Compound & Symmetry & System & Theory & Remark & Result \\
\hline
orthorhombic Rb2CuTaS4 & Fddd, #70 & free carriers (electrons) & r²SCAN+SOC & - & S (300 K, doping 1e+18 cm⁻³) -690 μV/K; S (300 K, doping 1e+19 cm⁻³) -492 μV/K; S (300 K, doping 1e+20 cm⁻³) -292 μV/K; S (300 K, doping 1e+21 cm⁻³) -89 μV/K \\
YNbRh2Sb2 & Pmn21 & electrons & r²SCAN+SOC & The undoped crystal's own electrons and holes change the coefficient by 10 μV/K or more up to 10¹⁸ per cm³ at 600 K and up to 10¹⁹ at 900 K, and the second set's often at heavier doping and lower temperature too. Those values hang on the gap, and on giving electrons and holes the same relaxation time. HSE06 gives these bands a gap of 1.07 eV & S (300 K, doping 1e+18 cm⁻³) -510 μV/K; S (300 K, doping 1e+19 cm⁻³) -318 μV/K; S (300 K, doping 1e+20 cm⁻³) -156 μV/K; S (300 K, doping 1e+21 cm⁻³) -43 μV/K \\
rhombohedral CaSb2Te4 & R-3m, #166 & free carriers (electrons) & HSE06+SOC & - & S (300 K, doping 1e+18 cm⁻³) -292 μV/K; S (300 K, doping 1e+19 cm⁻³) -128 μV/K; S (300 K, doping 1e+20 cm⁻³) -48 μV/K \\
orthorhombic Sr3InP3 & Pnma, #62 & free carriers (electrons) & HSE06+SOC & - & S (300 K, doping 1e+18 cm⁻³) -426 μV/K; S (300 K, doping 1e+19 cm⁻³) -235 μV/K; S (300 K, doping 1e+20 cm⁻³) -89 μV/K \\
tetragonal MgGa2SnAs4 & I-42m, #121 & free carriers (electrons) & r²SCAN+SOC & - & S (300 K, doping 1e+18 cm⁻³) -162 μV/K; S (300 K, doping 1e+19 cm⁻³) -53 μV/K; S (300 K, doping 1e+20 cm⁻³) -50 μV/K \\
triclinic As2Te3O11 & P-1, #2 & free carriers (electrons) & r²SCAN+SOC & - & S (300 K, doping 1e+18 cm⁻³) -552 μV/K; S (300 K, doping 1e+19 cm⁻³) -354 μV/K; S (300 K, doping 1e+20 cm⁻³) -162 μV/K; S (300 K, doping 1e+21 cm⁻³) -40 μV/K \\
orthorhombic Sr2LaTa3O11 & Immm, #71 & free carriers (electrons) & HSE06+SOC & - & S (300 K, doping 1e+18 cm⁻³) -557 μV/K; S (300 K, doping 1e+19 cm⁻³) -361 μV/K; S (300 K, doping 1e+20 cm⁻³) -183 μV/K; S (300 K, doping 1e+21 cm⁻³) -59 μV/K \\
Cu3ScS3 & R-3 & electrons & r²SCAN+SOC & The undoped crystal's own electrons and holes change the coefficient by 10 μV/K or more up to 10¹⁸ per cm³ at 900 K, and the second set's often at heavier doping and lower temperature too. Those values hang on the gap, and on giving electrons and holes the same relaxation time. r2SCAN usually makes a gap too narrow. HSE06 gives these bands a gap of 1.95 eV & S (300 K, doping 1e+18 cm⁻³) -630 μV/K; S (300 K, doping 1e+19 cm⁻³) -432 μV/K; S (300 K, doping 1e+20 cm⁻³) -239 μV/K; S (300 K, doping 1e+21 cm⁻³) -81 μV/K \\
monoclinic V2O5 & C2/m, #12 & hole carriers & r²SCAN+SOC & - & S (300 K, doping 1e+18 cm⁻³) 731 μV/K; S (300 K, doping 1e+19 cm⁻³) 533 μV/K; S (300 K, doping 1e+20 cm⁻³) 337 μV/K; S (300 K, doping 1e+21 cm⁻³) 155 μV/K \\
orthorhombic Ba2MgBiSb & Cmc2_1, #36 & free carriers (electrons) & r²SCAN+SOC & The undoped crystal's own electrons and holes change the coefficient by 10 μV/K or more up to 10¹⁸ per cm³ at 900 K, and the second set's often at heavier doping and lower temperature too. Those values hang on the gap, and on giving electrons and holes the same relaxation time. r2SCAN usually makes a gap too narrow. HSE06 gives these bands a gap of 0.82 eV & S (300 K, doping 1e+18 cm⁻³) -396 μV/K; S (300 K, doping 1e+19 cm⁻³) -206 μV/K; S (300 K, doping 1e+20 cm⁻³) -71 μV/K; S (300 K, doping 1e+21 cm⁻³) -29 μV/K \\
Ba2RhTeO6 & R-3m & electrons & HSE06+SOC & - & S (300 K, doping 1e+18 cm⁻³) -671 μV/K; S (300 K, doping 1e+19 cm⁻³) -473 μV/K; S (300 K, doping 1e+20 cm⁻³) -279 μV/K; S (300 K, doping 1e+21 cm⁻³) -99 μV/K \\
hexagonal BaZn(CO3)F2 & P6_3/m, #176 & free carriers (electrons) & HSE06+SOC & - & S (300 K, doping 1e+18 cm⁻³) -410 μV/K; S (300 K, doping 1e+19 cm⁻³) -218 μV/K; S (300 K, doping 1e+20 cm⁻³) -71 μV/K \\
rhombohedral SrSnO3 & R-3c, #167 & hole carriers & HSE06+SOC & - & S (300 K, doping 1e+18 cm⁻³) 681 μV/K; S (300 K, doping 1e+19 cm⁻³) 483 μV/K; S (300 K, doping 1e+20 cm⁻³) 289 μV/K; S (300 K, doping 1e+21 cm⁻³) 124 μV/K \\
In2SnS & I-42d & electrons & HSE06+SOC & - & S (300 K, doping 1e+18 cm⁻³) -114 μV/K; S (300 K, doping 1e+19 cm⁻³) -39 μV/K \\
Y2VO4(PO4) & I-4m2 & holes & HSE06+SOC & - & S (300 K, doping 1e+18 cm⁻³) 712 μV/K; S (300 K, doping 1e+19 cm⁻³) 514 μV/K; S (300 K, doping 1e+20 cm⁻³) 317 μV/K; S (300 K, doping 1e+21 cm⁻³) 140 μV/K \\
monoclinic SrScO(AsO4) & C2/c, #15 & free carriers (electrons) & HSE06+SOC & - & S (300 K, doping 1e+18 cm⁻³) -399 μV/K; S (300 K, doping 1e+19 cm⁻³) -209 μV/K; S (300 K, doping 1e+20 cm⁻³) -68 μV/K \\
AuSn2As3 & Cc & holes & HSE06+SOC & - & S (300 K, doping 1e+18 cm⁻³) -10 μV/K; S (300 K, doping 1e+19 cm⁻³) 1 μV/K; S (300 K, doping 1e+20 cm⁻³) 52 μV/K; S (300 K, doping 1e+21 cm⁻³) 21 μV/K \\
CsCl-type TiFe & - & hole carriers & HSE06+SOC & - & S (300 K, doping 1e+18 cm⁻³) 2 μV/K; S (300 K, doping 1e+19 cm⁻³) 2 μV/K; S (300 K, doping 1e+20 cm⁻³) 2 μV/K; S (300 K, doping 1e+21 cm⁻³) 3 μV/K \\
orthorhombic AuInSnS3 & Cmcm, #63 & free carriers (electrons) & r²SCAN+SOC & The undoped crystal's own electrons and holes change the coefficient by 10 μV/K or more up to 10¹⁸ per cm³ at 900 K, and the second set's often at heavier doping and lower temperature too. Those values hang on the gap, and on giving electrons and holes the same relaxation time. r2SCAN usually makes a gap too narrow. HSE06 gives these bands a gap of 1.26 eV & S (300 K, doping 1e+18 cm⁻³) -534 μV/K; S (300 K, doping 1e+19 cm⁻³) -338 μV/K; S (300 K, doping 1e+20 cm⁻³) -156 μV/K; S (300 K, doping 1e+21 cm⁻³) -40 μV/K \\
triclinic ordered BaSe1.5S0.5 & P1, #1 & free carriers (electrons) & r²SCAN+SOC & The undoped crystal's own electrons and holes change the coefficient by 10 μV/K or more up to 10¹⁸ per cm³ at 900 K, and the second set's often at heavier doping and lower temperature too. Those values hang on the gap, and on giving electrons and holes the same relaxation time. r2SCAN usually makes a gap too narrow. HSE06 gives these bands a gap of 1.67 eV & S (300 K, doping 1e+18 cm⁻³) -606 μV/K; S (300 K, doping 1e+19 cm⁻³) -408 μV/K; S (300 K, doping 1e+20 cm⁻³) -213 μV/K; S (300 K, doping 1e+21 cm⁻³) -33 μV/K \\
Ba3P2S8 & P-3m1 & electrons & HSE06+SOC & - & S (300 K, doping 1e+18 cm⁻³) -406 μV/K; S (300 K, doping 1e+19 cm⁻³) -218 μV/K; S (300 K, doping 1e+20 cm⁻³) -90 μV/K; S (300 K, doping 1e+21 cm⁻³) -20 μV/K \\
monoclinic BaS4O13 & C2/c, #15 & free carriers (electrons) & HSE06+SOC & - & S (300 K, doping 1e+18 cm⁻³) -459 μV/K; S (300 K, doping 1e+19 cm⁻³) -265 μV/K; S (300 K, doping 1e+20 cm⁻³) -101 μV/K \\
triclinic Pb2(HF2)(PF6)F2 & P-1, #2 & hole carriers & r²SCAN+SOC & - & S (300 K, doping 1e+18 cm⁻³) 665 μV/K; S (300 K, doping 1e+19 cm⁻³) 467 μV/K; S (300 K, doping 1e+20 cm⁻³) 272 μV/K; S (300 K, doping 1e+21 cm⁻³) 103 μV/K \\
monoclinic Cd2P3I & C2/c, #15 & hole carriers & HSE06+SOC & - & S (300 K, doping 1e+18 cm⁻³) 508 μV/K; S (300 K, doping 1e+19 cm⁻³) 314 μV/K; S (300 K, doping 1e+20 cm⁻³) 146 μV/K; S (300 K, doping 1e+21 cm⁻³) 64 μV/K \\